Q: What does SCAN give for CoW3 [Pm-3n]?
A: The magnetic moment per atom is 0.53 μB per atom.

Task: estimate the DFT (PBEsol) result for Cu2VTi2Zr3 [C2] (on the lattice of Zr3Ti2VPd2).
Answer: magnetic moment per atom 0.05 μB per atom